{"compound": "Sr2YNi2GaO7", "space_group": "Ima2", "method": "HSE", "largest absolute integrated magnetization in any Ni atomic sphere [Bohr magnetons]": 1.63}
{"compound": "Sc12C5N", "space_group": "C2/m", "method": "r²SCAN", "relative change in magnetic moment per unit volumetric strain, (dM/M)/(dV/V)": 1.14, "B [GPa]": 85.1}
{"compound": "tetragonal HfO₂(101)/monolayer HfS₂ interface", "method": "r2SCAN+rVV10", "remark": "an idealized interface; this method failed its lab check", "inverse interface capacitance 1/Ci (ions frozen) [m²/F]": 6.2, "clamped-ion EOT penalty [angstrom]": 2.1}
{"compound": "BaZnCl₄", "space_group": "Pnna", "method": "r2SCAN+rVV10", "me* (DOS) [m0]": 0.50, "effective DOS Nc (T = 300 K) [cm^-3]": 8.7e+18, "CB1–CB2 separation [eV]": 0.44, "hole effective mass [m0]": 3.0, "valence-band density-of-states effective mass [m0]": 2.9, "Nv at 300 K [cm^-3]": 1.3e+20}
{"compound": "beta-zinc diphosphate", "space_group": "C2/m", "system": "conduction-band electrons", "method": "r2SCAN with spin–orbit coupling", "Seebeck coefficient at 300 K and a carrier concentration of 1e+18 cm⁻³ [uV/K]": -386, "Seebeck coefficient at 300 K and a carrier concentration of 1e+19 cm⁻³ [uV/K]": -197, "Seebeck coefficient at 300 K and a carrier concentration of 1e+20 cm⁻³ [uV/K]": -60}
{"compound": "Tl2CaSnO6", "space_group": "R3", "method": "r²SCAN", "average partial charge on thallium by Bader partitioning [e]": 1.57, "average partial charge on calcium by Bader partitioning [e]": 1.61, "average partial charge on tin by Bader partitioning [e]": 2.54, "average partial charge on oxygen by Bader partitioning [e]": -1.21}
{"compound": "Ca₂CuZn₂As₃", "space_group": "P6₃/mmc", "system": "300 K", "method": "r²SCAN", "median speed of the phonons responsible for heat conduction along the easiest heat-flow direction [km s⁻¹]": 2.0, "median phonon scattering time for heat-carrying modes in the direction of best heat conduction [ps]": 8.8}
{"compound": "SnSiO4", "space_group": "Cmmm", "system": "-4.5% biaxial strain in the (001) plane, other dimensions held", "method": "rigid-ion Morse (force field)", "strain-induced change in total energy [meV atom⁻¹]": 88.66, "mean in-plane normal stress in the tension-positive convention [GPa]": -34.79}
{"compound": "Li₂B (010) surface", "space_group": "Cmcm", "method": "r2SCAN+rVV10", "remark": "perhaps lowered by a distortion", "γ_surf [J m⁻²]": 0.54}
{"compound": "Li₂Ba₂ZrS₅", "space_group": "C2/m", "system": "-1% (001) biaxial strain", "method": "r²SCAN", "calculated lowest direct bandgap [eV]": 1.597}
{"compound": "Ba₂EuSbO₆", "space_group": "Fm-3m", "method": "r²SCAN", "spin splitting between the valence band edges [eV]": 0.65, "absolute difference between majority- and minority-spin CBM energies [eV]": 3.70}
{"compound": "ZnRh2SiS6", "space_group": "I41/amd", "method": "r2SCAN+rVV10", "calculated Eg^dir [eV]": 1.48}
{"compound": "YAu₃", "space_group": "Pm-3n", "method": "r²SCAN", "absorptive part of the interband relative permittivity at 3 eV": 13, "absorptive part of the interband relative permittivity at 5 eV": 6.3}
{"compound": "ordered Hf₀.₅Ti₀.₅Ni₃", "space_group": "Cmmm", "method": "SevenNet-0 (machine-learned potential)", "Hill shear modulus [GPa]": 52.99, "Hill-averaged Young's modulus [GPa]": 145.5, "ν (Hill average)": 0.373, "vL (polycrystal) [km s⁻¹]": 5.191, "transverse wave speed cT in a polycrystalline solid [km s⁻¹]": 2.335, "θD from elastic constants [K]": 339.2}
{"compound": "NiRhPt₂", "space_group": "Cmmm", "method": "r²SCAN", "Ni 3d orbital occupancy per atom": 8.7, "occupied Ni 3d band centre relative to EF [eV]": -2.17, "Rh 4d orbital occupancy per atom": 8.2, "occupied Rh 4d band centre relative to EF [eV]": -2.89, "Pt 5d orbital occupancy per atom": 8.9, "occupied Pt 5d band centre relative to EF [eV]": -3.72}
{"compound": "HfNbAl", "space_group": "Imma", "method": "r²SCAN", "Vzz at the Hf nucleus [×10²¹ V/m²]": -9.39, "asymmetry parameter of the electric field gradient at Hf": 0.23, "magnitude of CQ(Hf) [MHz]": 765, "highest Hf NQR frequency [MHz]": 163, "Vzz at the Nb nucleus [×10²¹ V/m²]": 12.3, "asymmetry parameter of the electric field gradient at Nb": 0.09}
{"compound": "strontium sulfate (SrSO₄)", "space_group": "P6₄22", "method": "HSE", "calculated bandgap energy [eV]": 7.29}
{"compound": "Hg2As3Br", "space_group": "C2/c", "system": "interstitial H, in the growth that favours it most", "method": "r2SCAN+rVV10 with HSE06 band edges", "formation energy (EF = Eg/2) [eV]": 1.20}
{"compound": "Cu₂PtNi", "space_group": "Pmmm", "system": "keeping the Ru₂PtNi lattice", "method": "vdW-DF-C09", "⟨vF⟩ [10⁵ m/s]": 2.499, "spin polarization ratio near the Fermi energy [%]": -21.45, "max. atomic spin moment ms [Bohr magnetons]": 0.150}
{"compound": "Ag5(PO4)F2", "space_group": "Amm2", "method": "HSE06 with spin–orbit coupling", "intrinsic electrical conductivity in the a direction divided by the relaxation time at 900 K [×10¹⁸ per Ω m s]": 0.0017, "undoped conductivity σ along lattice vector b divided by scattering time τ at 900 K [×10¹⁸ per Ω m s]": 0.00076, "relaxation-time-normalized electrical conductivity of the undoped crystal parallel to the c axis at 900 K [×10¹⁸ per Ω m s]": 0.0010}
{"compound": "V₂Rh₃Ge", "space_group": "Cmmm", "method": "r²SCAN", "ħω_p [eV]": 2.95, "Fermi velocity vF (rms) [×10⁵ m/s]": 3.22, "bulk resistivity × electron mean free path [×10⁻¹⁶ Ω m²]": 19.7, "smallest principal plasma frequency [eV]": 1.92, "maximum Drude plasma frequency [eV]": 3.57, "electrical resistivity times electron mean free path (ρ·λ) for transport along the best axis [×10⁻¹⁶ Ω m²]": 15.2}
{"compound": "RbAu(SO4)2", "space_group": "P-1", "method": "r²SCAN", "magnitude of CQ(S) [MHz]": 9.24, "highest S NQR frequency [MHz]": 5.09}
{"compound": "LaPt₂P₂", "space_group": "I4/mmm", "method": "r²SCAN", "product of resistivity and electron mean free path along the least favourable axis [×10⁻¹⁶ Ω m²]": 58.5}
{"compound": "HgGa₂Se₃Te", "space_group": "P1", "system": "neutral Se-on-Hg antisite defect (SeHg), 35-atom simulation cell", "method": "TASK", "calculated largest energy gap near the Fermi level [eV]": 1.714, "calculated energy of the lowest unoccupied state relative to the highest occupied state [eV]": 1.714}